Computed values

With HSE06, we obtain for magnesium orthostannate (Mg2SnO4) (#36) a calculated band gap of 4.29 eV.
Calculations on Zn17YLi (#160) with r²SCAN yield a formation energy of -0.17 eV/atom.